Compound, Symmetry, Functional, Unit-cell volume (4 atoms) [Å³]
CuAu-ordered AlGaN₂, P-4m2, SevenNet-l3i5 (machine-learned potential), 44.66